{"formula": "SrZnSbF", "sg": "P4/nmm", "xc": "HSE06+SOC", "thermopower of the undoped material at 300 K assuming DOS-proportional scattering [μV K⁻¹]": -470, "thermopower of the undoped material at 600 K assuming DOS-proportional scattering [μV K⁻¹]": -297, "thermopower of the undoped material at 900 K assuming DOS-proportional scattering [μV K⁻¹]": -238}
{"formula": "Sb2SeS2", "sg": "C2/m", "xc": "r2SCAN+SOC", "remark": "The undoped crystal's own electrons and holes change the coefficient by 10 μV/K or more up to 10¹⁸ per cm³ at 900 K, and the second set's often at heavier doping and lower temperature too. Those values hang on the gap, and on giving electrons and holes the same relaxation time. r2SCAN usually makes a gap too narrow. HSE06 gives these bands a gap of 1.36 eV", "thermopower of the undoped material at 600 K assuming DOS-proportional scattering [μV K⁻¹]": -544, "thermopower of the undoped material at 900 K assuming DOS-proportional scattering [μV K⁻¹]": -432}
{"formula": "Ca3Al2As4", "sg": "C2/c", "xc": "HSE06+SOC", "thermopower of the undoped material at 900 K assuming DOS-proportional scattering [μV K⁻¹]": 838}
{"formula": "Au2SeS", "sg": "Cm", "xc": "r2SCAN+SOC", "remark": "The undoped crystal's own electrons and holes change the coefficient by 10 μV/K or more up to 10¹⁸ per cm³ at 300 K, up to 10¹⁹ at 600 K and up to 10²⁰ at 900 K, and the second set's often at heavier doping and lower temperature too. Those values, of which some even have their sign reversed, hang on the gap, and on giving electrons and holes the same relaxation time. r2SCAN usually makes a gap too narrow. HSE06 gives these bands a gap of 0.55 eV", "thermopower of the undoped material at 300 K assuming DOS-proportional scattering [μV K⁻¹]": -362, "thermopower of the undoped material at 600 K assuming DOS-proportional scattering [μV K⁻¹]": -215, "thermopower of the undoped material at 900 K assuming DOS-proportional scattering [μV K⁻¹]": -167}
{"formula": "orthorhombic silver sulfate", "sg": "Fddd", "xc": "r2SCAN+SOC", "thermopower of the undoped material at 900 K assuming DOS-proportional scattering [μV K⁻¹]": -930}
{"formula": "Cu2HgSnSe3S", "sg": "Cm", "xc": "r2SCAN+SOC", "remark": "The undoped crystal's own electrons and holes change the coefficient by 10 μV/K or more up to 10¹⁹ per cm³ at 300 K, up to 10²⁰ at 600 K and up to 10²⁰ at 900 K, and the second set's often at heavier doping and lower temperature too. Those values, of which some even have their sign reversed, hang on the gap, and on giving electrons and holes the same relaxation time. r2SCAN can close a real gap. HSE06 gives these bands a gap of 0.40 eV", "thermopower of the undoped material at 300 K assuming DOS-proportional scattering [μV K⁻¹]": -77, "thermopower of the undoped material at 600 K assuming DOS-proportional scattering [μV K⁻¹]": -54, "thermopower of the undoped material at 900 K assuming DOS-proportional scattering [μV K⁻¹]": -41}
{"formula": "zirconium monochloride (ZrCl)", "sg": "R-3m", "xc": "HSE06+SOC", "thermopower of the undoped material at 300 K assuming DOS-proportional scattering [μV K⁻¹]": 95, "thermopower of the undoped material at 600 K assuming DOS-proportional scattering [μV K⁻¹]": 88, "thermopower of the undoped material at 900 K assuming DOS-proportional scattering [μV K⁻¹]": 82}
{"formula": "In3AsP2", "sg": "Cc", "xc": "r2SCAN+SOC", "remark": "The undoped crystal's own electrons and holes change the coefficient by 10 μV/K or more up to 10¹⁸ per cm³ at 900 K, and the second set's often at heavier doping and lower temperature too. Those values hang on the gap, and on giving electrons and holes the same relaxation time. r2SCAN usually makes a gap too narrow. HSE06 gives these bands a gap of 1.02 eV", "thermopower of the undoped material at 600 K assuming DOS-proportional scattering [μV K⁻¹]": -568, "thermopower of the undoped material at 900 K assuming DOS-proportional scattering [μV K⁻¹]": -363}
{"formula": "IrBi2", "sg": "P21/c", "xc": "HSE06+SOC", "thermopower of the undoped material at 300 K assuming DOS-proportional scattering [μV K⁻¹]": -151, "thermopower of the undoped material at 600 K assuming DOS-proportional scattering [μV K⁻¹]": -98, "thermopower of the undoped material at 900 K assuming DOS-proportional scattering [μV K⁻¹]": -68}
{"formula": "BaPtGe", "sg": "P213", "xc": "HSE06+SOC", "thermopower of the undoped material at 300 K assuming DOS-proportional scattering [μV K⁻¹]": -5, "thermopower of the undoped material at 600 K assuming DOS-proportional scattering [μV K⁻¹]": -11, "thermopower of the undoped material at 900 K assuming DOS-proportional scattering [μV K⁻¹]": -16}
{"formula": "Zr3Pd4As4", "sg": "Pm", "xc": "HSE06+SOC", "thermopower of the undoped material at 300 K assuming DOS-proportional scattering [μV K⁻¹]": 0, "thermopower of the undoped material at 600 K assuming DOS-proportional scattering [μV K⁻¹]": 0, "thermopower of the undoped material at 900 K assuming DOS-proportional scattering [μV K⁻¹]": 2}
{"formula": "Y3Ag3TiS8", "sg": "R-3m", "xc": "r2SCAN+SOC", "remark": "The undoped crystal's own electrons and holes change the coefficient by 10 μV/K or more up to 10¹⁹ per cm³ at 900 K, and the second set's often at heavier doping and lower temperature too. Those values hang on the gap, and on giving electrons and holes the same relaxation time. r2SCAN usually makes a gap too narrow. HSE06 gives these bands a gap of 1.70 eV", "thermopower of the undoped material at 600 K assuming DOS-proportional scattering [μV K⁻¹]": 770, "thermopower of the undoped material at 900 K assuming DOS-proportional scattering [μV K⁻¹]": 536}
{"formula": "NbSe2Cl2", "sg": "P-1", "xc": "HSE06+SOC", "thermopower of the undoped material at 900 K assuming DOS-proportional scattering [μV K⁻¹]": -314}
{"formula": "BiIn2S4", "sg": "Imma", "xc": "r2SCAN+SOC", "remark": "The undoped crystal's own electrons and holes change the coefficient by 10 μV/K or more up to 10²¹ per cm³ at 300 K, up to 10²¹ at 600 K and up to 10²¹ at 900 K, and the second set's often at heavier doping and lower temperature too. Those values, of which some even have their sign reversed, hang on the overlap, and on giving electrons and holes the same relaxation time. r2SCAN can close a real gap. HSE06 gives these bands no gap", "thermopower of the undoped material at 300 K assuming DOS-proportional scattering [μV K⁻¹]": 14, "thermopower of the undoped material at 600 K assuming DOS-proportional scattering [μV K⁻¹]": 23, "thermopower of the undoped material at 900 K assuming DOS-proportional scattering [μV K⁻¹]": 29}
{"formula": "ThRh2", "sg": "P63/mmc", "xc": "HSE06+SOC", "thermopower of the undoped material at 300 K assuming DOS-proportional scattering [μV K⁻¹]": 51, "thermopower of the undoped material at 600 K assuming DOS-proportional scattering [μV K⁻¹]": 80, "thermopower of the undoped material at 900 K assuming DOS-proportional scattering [μV K⁻¹]": 78}
{"formula": "BaTeS2", "sg": "Imm2", "xc": "r2SCAN+SOC", "remark": "The undoped crystal's own electrons and holes change the coefficient by 10 μV/K or more up to 10¹⁸ per cm³ at 900 K, and the second set's often at heavier doping and lower temperature too. Those values hang on the gap, and on giving electrons and holes the same relaxation time. r2SCAN usually makes a gap too narrow. HSE06 gives these bands a gap of 1.64 eV", "thermopower of the undoped material at 600 K assuming DOS-proportional scattering [μV K⁻¹]": 661, "thermopower of the undoped material at 900 K assuming DOS-proportional scattering [μV K⁻¹]": 404}